* Ag2SnS2Te [#36]: hybrid DFT (HSE06) conduction-band effective mass 0.14 m_e